r²SCAN gives MgIr2Cu (C2/m, #12) an electrons per atom (filled shells, Ir 5d) of 8.2, a band centre from the Fermi level (filled shells, Ir 5d) of -2.92 eV, an electrons per atom (filled shells, Cu 3d) of 9.7 and a band centre from the Fermi level (filled shells, Cu 3d) of -2.91 eV.
HSE06 predicts that the point defect Y_i in Y2(CN2)3 (R-3c, #167) has a transition level above valence band (+3/+1) of 2.99 eV, a transition level below conduction band (+3/+1) of 2.24 eV, a transition level above valence band (+1/-1) of 4.04 eV, a transition level below conduction band (+1/-1) of 1.19 eV, a transition level above valence band (-1/-3) of 4.59 eV and a transition level below conduction band (-1/-3) of 0.64 eV.